BN [P63/mmc] by GFN1-xTB (tight binding) => energy difference ΔE with respect to the zincblende phase 1980 meV/atom